First-principles data

Q: What does r2SCAN+rVV10 give for Fm-3m Ag(100) on Pa-3 RuS2(100) (remark: this method failed a lab check: work of separation)?
A: The interface separation energy is 1.33 J m-2.

Q: What does DFT-r2SCAN give for Ca3Cu6Zn2 in Im-3m?
A: The occupation n_3d per Cu atom is 9.8, the occupied Cu 3d band center relative to the Fermi level is -3.16 eV, the occupation n_3d per Zn atom is 10 and the occupied Zn 3d band center relative to the Fermi level is -7.51 eV.